Calculated properties

With r²SCAN+rVV10 with dielectric-dependent hybrid r²SCAN band edges, we obtain for I$\bar{4}$2d MgGeAs$_{2}$(110) on a F$\bar{4}$3m GaAs(110) substrate (remark: not checked against measurements) a valence band offset of MgGeAs$_{2}$ with respect to GaAs of -0.34 eV and a conduction band offset of MgGeAs$_{2}$ with respect to GaAs of -0.01 eV.
With r²SCAN+rVV10 with HSE06 band edges, we obtain for P-3m1 CaMg2As2(0001) on P31c Si3N4(10-10) a valence band offset of CaMg$_{2}$As$_{2}$ with respect to Si$_{3}$N$_{4}$ of 1.75 eV and a conduction band offset of CaMg$_{2}$As$_{2}$ with respect to Si$_{3}$N$_{4}$ of -2.55 eV.
Calculations on P6$_{3}$/mmc WS$_{2}$(0001) on a R$\bar{3}$c LaAlO$_{3}$(0001) substrate with r²SCAN+rVV10 with HSE06 band edges yield a valence band offset of WS$_{2}$ with respect to LaAlO$_{3}$ of 1.79 eV and a conduction band offset of WS$_{2}$ with respect to LaAlO$_{3}$ of -1.95 eV.
Calculations on R-3m LiRhO2(10-14) on P4mm PbTiO3(210) with r²SCAN+rVV10 with HSE06 band edges yield a valence band offset of LiRhO$_{2}$ with respect to PbTiO$_{3}$ of 0.16 eV and a conduction band offset of LiRhO$_{2}$ with respect to PbTiO$_{3}$ of 0.68 eV.
With r²SCAN+rVV10 with HSE06 band edges, we obtain for P6$_{3}$/mmc WSe$_{2}$(0001) on a Fdd2 Au$_{2}$O$_{3}$(100) substrate a valence band offset of WSe$_{2}$ with respect to Au$_{2}$O$_{3}$ of 1.53 eV and a conduction band offset of WSe$_{2}$ with respect to Au$_{2}$O$_{3}$ of 0.44 eV.
With r²SCAN+rVV10 with HSE06 band edges, we obtain for P$\bar{3}$m1 La$_{2}$O$_{2}$Se(0001) on an I4/mmm BaO$_{2}$(110) substrate a valence band offset of La$_{2}$O$_{2}$Se with respect to BaO$_{2}$ of 0.948 eV and a conduction band offset of La$_{2}$O$_{2}$Se with respect to BaO$_{2}$ of 0.352 eV.
Calculations on Fm-3m CaF2(110) on P2/c GdTaO4(001) with r²SCAN+rVV10 with HSE06 band edges (remark: 4f levels left out) yield a valence band offset of CaF$_{2}$ with respect to GdTaO$_{4}$ of -2.22 eV and a conduction band offset of CaF$_{2}$ with respect to GdTaO$_{4}$ of 1.67 eV.
With r²SCAN+rVV10 with HSE06 band edges, we obtain for P-4m2 CdZnTe2(100) [zincblende (110)] on P-4m2 InGaSb2(100) [zincblende (110)] (remark: not checked against measurements) a valence band offset of CdZnTe$_{2}$ with respect to InGaSb$_{2}$ of -0.76 eV and a conduction band offset of CdZnTe$_{2}$ with respect to InGaSb$_{2}$ of 0.66 eV.
Calculations on Fd-3m ZnGa2O4(111) on Pnma SrZnO2(001) with r²SCAN+rVV10 with HSE06 band edges yield a valence band offset of ZnGa$_{2}$O$_{4}$ with respect to SrZnO$_{2}$ of -1.17 eV and a conduction band offset of ZnGa$_{2}$O$_{4}$ with respect to SrZnO$_{2}$ of -0.610 eV.
Calculations on R-3m YOF(0001) on Fddd Ag2SO4(001) with r²SCAN+rVV10 with HSE06 band edges yield a valence band offset of YOF with respect to Ag$_{2}$SO$_{4}$ of -0.63 eV and a conduction band offset of YOF with respect to Ag$_{2}$SO$_{4}$ of 2.87 eV.
Calculations on I-42d CuAlSe2(110) on Fd-3m Ge(110) with r²SCAN+rVV10 with dielectric-dependent hybrid r²SCAN band edges (remark: not checked against measurements) yield a valence band offset of CuAlSe$_{2}$ with respect to Ge of -1.32 eV and a conduction band offset of CuAlSe$_{2}$ with respect to Ge of 0.63 eV.
With r²SCAN+rVV10 with HSE06 band edges, we obtain for F$\bar{4}$3m SiGe(110) on an I$\bar{4}$2d ZnGeAs$_{2}$(110) substrate (remark: not checked against measurements) a valence band offset of SiGe with respect to ZnGeAs$_{2}$ of 0.14 eV and a conduction band offset of SiGe with respect to ZnGeAs$_{2}$ of 0.12 eV.
Calculations on Fm$\bar{3}$m Cs$_{2}$PbCl$_{6}$(100) on a Fm$\bar{3}$m HoN(100) substrate with r²SCAN+rVV10 with HSE06 band edges (remark: 4f levels left out) yield a valence band offset of Cs$_{2}$PbCl$_{6}$ with respect to HoN of -1.86 eV and a conduction band offset of Cs$_{2}$PbCl$_{6}$ with respect to HoN of -0.26 eV.
With r²SCAN+rVV10 with HSE06 band edges, we obtain for P4/nmm LaOCl(001) on a Fm$\bar{3}$m BaS(100) substrate a valence band offset of LaOCl with respect to BaS of -2.95 eV and a conduction band offset of LaOCl with respect to BaS of -0.41 eV.
Calculations on I-42d CdSnP2(100) on P-4m2 AlInAs2(001) [zincblende (100)], fit 3 with r²SCAN+rVV10 with dielectric-dependent hybrid r²SCAN band edges (remark: not checked against measurements) yield a valence band offset of CdSnP$_{2}$ with respect to AlInAs$_{2}$ of -0.11 eV and a conduction band offset of CdSnP$_{2}$ with respect to AlInAs$_{2}$ of -0.41 eV.
Calculations on Fm$\bar{3}$m NdN(100) on a Fm$\bar{3}$m GeTe(100) substrate with r²SCAN+rVV10 with HSE06 band edges (remark: 4f levels left out) yield a valence band offset of NdN with respect to GeTe of -1.08 eV and a conduction band offset of NdN with respect to GeTe of -0.863 eV.
Calculations on F$\bar{4}$3m YNiSb(110) on a R$\bar{3}$m KNdTe$_{2}$(10$\bar{1}$4) substrate with r²SCAN+rVV10 with HSE06 band edges (remark: 4f levels left out) yield a valence band offset of YNiSb with respect to KNdTe$_{2}$ of 0.74 eV and a conduction band offset of YNiSb with respect to KNdTe$_{2}$ of -0.45 eV.
With r²SCAN+rVV10 with HSE06 band edges, we obtain for P21/c LaVO4(010) on Cmcm InI(111) a valence band offset of LaVO$_{4}$ with respect to InI of -3.63 eV and a conduction band offset of LaVO$_{4}$ with respect to InI of 0.0697 eV.
Calculations on Pnma MoO$_{3}$(100) on a Cmcm Al$_{2}$TiO$_{5}$(010) substrate with r²SCAN+rVV10 with HSE06 band edges yield a valence band offset of MoO$_{3}$ with respect to Al$_{2}$TiO$_{5}$ of -0.53 eV and a conduction band offset of MoO$_{3}$ with respect to Al$_{2}$TiO$_{5}$ of -2.05 eV.
With r²SCAN+rVV10 with HSE06 band edges, we obtain for P63/mmc CuScO2(11-22) on Fd-3m Ge(100), fit 3 a valence band offset of CuScO$_{2}$ with respect to Ge of -1.67 eV and a conduction band offset of CuScO$_{2}$ with respect to Ge of 1.31 eV.
Calculations on I4/mmm Pr$_{2}$O$_{2}$Te(103) on a Fd$\bar{3}$m Ge(110) substrate, fit 3 with r²SCAN+rVV10 with HSE06 band edges (remark: 4f levels left out) yield a valence band offset of Pr$_{2}$O$_{2}$Te with respect to Ge of -0.779 eV and a conduction band offset of Pr$_{2}$O$_{2}$Te with respect to Ge of 0.797 eV.
With r²SCAN+rVV10 with HSE06 band edges, we obtain for I4/mcm RbN$_{3}$(100) on a C2/c Nb$_{2}$O$_{5}$(001) substrate a valence band offset of RbN$_{3}$ with respect to Nb$_{2}$O$_{5}$ of 0.99 eV and a conduction band offset of RbN$_{3}$ with respect to Nb$_{2}$O$_{5}$ of 2.45 eV.
With r²SCAN+rVV10 with HSE06 band edges, we obtain for Ia$\bar{3}$ Sc$_{2}$O$_{3}$(110) on a Pm$\bar{3}$m Ca$_{3}$SnO(110) substrate a valence band offset of Sc$_{2}$O$_{3}$ with respect to Ca$_{3}$SnO of -4.82 eV and a conduction band offset of Sc$_{2}$O$_{3}$ with respect to Ca$_{3}$SnO of 0.63 eV.
Calculations on C2/c Lu$_{2}$SiO$_{5}$(10$\bar{1}$) on a P6$_{3}$cm GdInO$_{3}$(10$\bar{1}$0) substrate with r²SCAN+rVV10 with HSE06 band edges (remark: 4f levels left out) yield a valence band offset of Lu$_{2}$SiO$_{5}$ with respect to GdInO$_{3}$ of -0.53 eV and a conduction band offset of Lu$_{2}$SiO$_{5}$ with respect to GdInO$_{3}$ of 2.44 eV.